Lu3Te4 [C2/m] / r2SCAN+D4 / density: 8.01 g/cm³ / states at Fermi level: 0.286 per eV per atom
antifluorite Li₂O, +1.5% [001]/[110] shear strain / DFT-PBE / computed smallest direct gap: 5.231 eV
CsMgHF2 [P4/mmm] / r2SCAN+rVV10 / formation energy: -2.44 eV/atom
α-NiS [P63/mmc], -2.4% uniaxial strain along [1-100] / DFT (LDA) / density of states within about 0.2 eV of the Fermi level: 0.582 states/eV per atom / energy relative to the unstrained cell: 2.187 meV/atom / uniaxial stress, positive in tension: -2.365 GPa
rhombohedral Ni3Se2 [R32] / DFT-PBEsol (remark: without LO-TO splitting) / highest zone-center phonon: 285 cm-1
2H-NbLiS₂ / PET-OMAD-S (machine-learned potential) / shear modulus (Hill average): 53.25 GPa / Young's modulus (Hill average): 130.9 GPa / elastic constant C11: 178.1 GPa / elastic constant C12: 61.21 GPa / elastic constant C13: 34.89 GPa / elastic constant C33: 124.1 GPa
Pt2CuAl [P4/mmm] / DFT-PBEsol / density of states within about 0.2 eV of the Fermi level: 0.186 states/eV per atom / shear modulus (Hill average): 95.05 GPa / Young's modulus (Hill average): 249.9 GPa / elastic constant C11: 336.9 GPa / elastic constant C12: 157.7 GPa / elastic constant C13: 188.0 GPa
LiBaIn2P3 [P63/mmc] / DFT-r2SCAN / magnetic moment: 0.00 μB/atom